{"formula": "Mg5In6Ga intermetallic", "sg": "Immm, no. 71", "xc": "MACE-MPA-0 (machine-learned potential)", "volume of the unit cell (Z = 2) [Å³]": 562.8}
{"formula": "MgNb2O6 (magnesium niobium oxide)", "sg": "P42/mnm, no. 136", "xc": "r²SCAN", "volume of the conventional unit cell [Å³]": 205.4, "number of formula units Z": 2}
{"formula": "In2S3 (indium sulfide)", "sg": "Cc, no. 9", "xc": "r²SCAN", "unit cell volume (20 atoms) [Å³]": 527.1}
{"formula": "Sc2PtSn intermetallic", "sg": "P21/m, no. 11", "xc": "r²SCAN", "cell volume [Å³]": 166.4, "number of atoms in the cell": 8}
{"formula": "CsC2N3", "sg": "P63/m, no. 176", "xc": "r²SCAN", "unit cell volume (Z = 6) [Å³]": 816.1}
{"formula": "Sc6AlN7 (scandium aluminum nitride)", "sg": "I4/mmm, no. 139", "xc": "GGA-PBEsol", "conventional cell volume [Å³]": 303.8, "number of atoms in the cell": 28}
{"formula": "Hf2NbAl intermetallic", "sg": "Cmcm, no. 63", "xc": "r²SCAN", "unit-cell volume (16 atoms) [Å³]": 308.7}
{"formula": "YGa3", "sg": "P63/mmc", "xc": "SevenNet-0 (machine-learned potential)", "unit-cell volume (Z = 2) [Å³]": 157.7}
{"formula": "FeMn intermetallic", "sg": "P4/mmm, no. 123", "xc": "GGA-PBEsol", "remark": "doubtful", "unit cell volume (Z = 1) [Å³]": 20.40}
{"formula": "RbKPdC2 (rubidium potassium palladium carbide)", "sg": "P3m1, no. 156", "xc": "GGA-PBEsol", "unit-cell volume [Å³]": 122.8, "number of atoms in the cell": 5, "volume per atom [Å³]": 24.56}
{"formula": "AlInPSb", "sg": "Pm, no. 6", "xc": "GGA-PBEsol", "unit-cell volume (8 atoms) [Å³]": 215.3}
{"formula": "HfAuZn2 intermetallic", "sg": "Immm, no. 71", "xc": "HSE", "volume of the conventional unit cell [Å³]": 132.1, "number of atoms in the cell": 8}
{"formula": "SnSb2P2I2", "sg": "R3m, no. 160", "xc": "PET-MAD-S 1.6 (machine-learned potential)", "unit cell volume (hexagonal axes, 21 atoms) [Å³]": 609.9}
{"formula": "La3Ga5ZrO14 (lanthanum gallium zirconium oxide)", "sg": "P321, no. 150", "xc": "r²SCAN", "cell volume (23 atoms) [Å³]": 308.4, "volume per atom [Å³]": 13.41}
{"formula": "Zr3Pt2NiAl3 intermetallic", "sg": "P-62m, no. 189", "xc": "GGA-PBEsol", "cell volume V [Å³]": 151.4, "number of atoms in the cell": 9, "volume per atom [Å³]": 16.82}
{"formula": "PtPdMn2La4O12", "sg": "P-1, no. 2", "xc": "r2SCAN+U", "cell volume (20 atoms) [Å³]": 255.8}